Task: estimate the DFT (PBEsol) result for hcp Cd.
Answer: cell volume 42.18 Å³ and number of atoms in the cell 2

Task: estimate the r2SCAN+rVV10 result for Co$_5$Zr [No. 216].
Answer: volume of the conventional unit cell 300.3 Å³ and number of atoms in the cell 24

Q: What does PET-MAD-S 1.6 (machine-learned potential) give for beta-Li$_3$N?
A: The volume of the unit cell is 67.21 Å³, the number of atoms in the cell is 8 and the volume per atom is 8.402 Å³.

Task: estimate the r2SCAN meta-GGA result for CeO$_6$Rb$_3$Sr$_2$ [No. 12].
Answer: unit cell volume 455.8 Å³ and number of formula units Z 2